* rhombohedral AlB₄N₄P [R3m, No. 160]: HSE06 unit cell volume (hexagonal axes) 235.4 Å³, number of formula units Z 3
* monoclinic ordered HgS₀.₄Se₀.₆ [Cm, No. 8]: PET-MAD-S 1.6 (machine-learned potential) conventional cell volume (20 atoms) 565.5 Å³, volume per atom 28.27 Å³
* SnSi3O8 [Immm]: r2SCAN volume of the conventional unit cell 213.0 Å³, number of formula units Z 2
* cubic Na₂PtH₆ [Fm-3m, No. 225]: HSE06 unit cell volume 391.0 Å³, number of atoms in the cell 36, volume per atom 10.86 Å³
* orthorhombic Al₂NbVO₈ [Pmma, No. 51]: r2SCAN volume of the unit cell (24 atoms) 277.2 Å³
* monoclinic Ca₅ZnO₆ [C2/m, No. 12]: HSE06 unit cell volume (Z = 2) 314.4 Å³, volume per atom 13.10 Å³
* rhombohedral calcium nitride bromide [R-3m, No. 166]: PBE unit-cell volume (hexagonal axes, 12 atoms) 249.0 Å³, volume per atom 20.75 Å³
* monoclinic Li₅TaO₅ [C2/m, No. 12]: r2SCAN+rVV10 volume of the conventional unit cell (22 atoms) 211.4 Å³
* tetragonal NaMnScF₆ [P4₂nm, No. 102]: r2SCAN+U unit cell volume 241.6 Å³, number of formula units Z 2
* orthorhombic tridymite (silica) [C222₁, No. 20]: PBE unit cell volume 377.4 Å³, number of formula units Z 8
* hexagonal tantalum carbide [P6₃/mmc, No. 194]: PET-OMAD-S (machine-learned potential) unit cell volume 51.68 Å³, number of formula units Z 2
* orthorhombic Mn₂CoGe₃ [Cmmm, No. 65]: r2SCAN unit cell volume 177.4 Å³, number of atoms in the cell 12